Computed values

1. MoTlOCl4 (space group C2): MS-PBEl (remark: doubtful: it includes the strain energy of another functional's geometry) formation enthalpy -1.09 eV/atom